DFT results

At the r²SCAN level, MoAlP (I4mm) shows a ΔH_f of -0.52 eV/atom.

According to HSE, inverse spinel Fe2NiO4 (Imma, No. 74) has a ΔH_f of -1.72 eV/atom. In experiments on Fe2NiO4 (Fd-3m), the formation enthalpy is -1084 kJ/mol, or -1.6057 eV/atom (298 K).